At the r2SCAN+U level, Ti$_2$MnZnO$_6$ in R32 shows a unit cell volume (hexagonal axes, Z = 3) of 312.9 Å³.
According to SevenNet-0+D3(BJ) (machine-learned potential), trigonal In2 S1 Se1 in P-3m1 has a volume of the unit cell of 223.9 Å³ and a number of formula units Z of 2.